DFT results

With r2SCAN+U+rVV10, we obtain for C₆H₁₂CaCoO₁₂ in C2/c a mean Ca Bader volume of 11.5 Å^3, a mean Co Bader volume of 9.2 Å^3, a mean H Bader volume of 3.0 Å^3, a mean C Bader volume of 6.3 Å^3 and a mean O Bader volume of 15.8 Å^3. Calculations on ZrRuGa₅ in P4/mmm with r2SCAN yield a resistivity × MFP, worst axis of 17.0 ×10⁻¹⁶ Ω m². Calculations on a beryllium-on-boron substitution in Sr₃Ge₂B₆O₁₆ in P-1 (Wyckoff 2i, at 0.27 0.74 0.3 in direct coordinates) with HSE06 (remark: further charges may be stable) yield an E(0/-) - E_VBM of 1.11 eV and an E_CBM - E(0/-) of 5.50 eV. Calculations on electrons in the conduction band of rhombohedral BiAlO₃ with r2SCAN + SOC yield a Seebeck coefficient S at T = 900 K and doping concentration 1e+18 cm⁻³ of -639 μV/K, a Seebeck coefficient S at T = 900 K and doping concentration 1e+19 cm⁻³ of -441 μV/K, a Seebeck coefficient S at T = 900 K and doping concentration 1e+20 cm⁻³ of -248 μV/K and a Seebeck coefficient S at T = 900 K and doping concentration 1e+21 cm⁻³ of -92 μV/K. With r2SCAN+U, we obtain for CuFeAlO4 in P21 (at 300 K) an upper cut-off frequency enclosing 50% of the integrated spectral thermal conductivity κ(ω) for 100 nm grains of 85 1/cm and an upper cut-off frequency enclosing 90% of the integrated spectral thermal conductivity κ(ω) for 100 nm grains of 188 1/cm. Calculations on La₂Ag₄Al₅ in Fmmm with r2SCAN yield a 5d-projected local density of states at the Fermi level per eV per lanthanum atom of 0.59, a 4f-projected local density of states at the Fermi level per eV per lanthanum atom of 0.092, a 4d-projected local density of states at the Fermi level per eV per silver atom of 0.057 and a 3p-projected local density of states at the Fermi level per eV per aluminum atom of 0.32. With r2SCAN, we obtain for TbFe₄Al₉Si₆ in P4₂/nmc a solar absorptance at zero transmittance of 46 %, a luminous transmittance of a 10 nm thick film of 14 %, a spectral extent of optical hyperbolicity of 0.00 eV and a mean imaginary part of the interband dielectric function from 800 to 2500 nm of 25. With r2SCAN, we obtain for CaLaNi₄Si₂ in P-6m2 an E_f of -0.59 eV/atom. Calculations on RbNaLiP in R3m with r2SCAN+rVV10 shifted to the HSE06 gap yield a RI (long-wavelength limit) of 2.50, an electronic contribution to the dielectric constant of 6.25, a n(589 nm) of 2.79, an optical birefringence (λ → ∞) of 0.077, a refractive-index anisotropy at 589 nm of 0.650 and an energy at which direct absorption first reaches 1 per micrometre of 0.71 eV. Calculations on SrAg2S2 in I41/amd with r2SCAN yield a r²SCAN bandgap excluding SOC of 2.49 eV. With r2SCAN+rVV10, we obtain for C₁₄H₂₀N₂NiO₈S₂ in P-1 an effective density of states in the valence band at 300 K of 5.4e+20 cm^-3, a splitting between the top valence band and the next same-spin band of 0.40 eV and an absolute VBM↑–VBM↓ separation of 0.28 eV. Calculations on TiV₄Mo in F-43m with r2SCAN (remark: metallic, and in good metals electrons carry most of the heat) yield a bulk-to-shear modulus ratio of 8.36, a longitudinal sound velocity of 5.79 km/s, a transverse wave speed cT of 1.86 km/s, a Debye sound velocity vD of 2.12 km/s, a ΘD of 259 K and a glass limit of κ_lat of 0.90 W/m-K. With r2SCAN, we obtain for La2CuZn3 in Pmm2 an electronic density of states at the Fermi level N(EF) of 0.74 per eV per atom. Calculations on SrSn₄Te₆ in P1 with HSE06 yield a theoretical E_gap of 0.42 eV. With HSE06, we obtain for PbSi3O8 in P2/m a theoretical E_gap of 2.87 eV. With r2SCAN, we obtain for trigonal dichromium trisulfide an average on-site IFC (Cr) of 180 N/m and an average on-site IFC (S) of 155 N/m.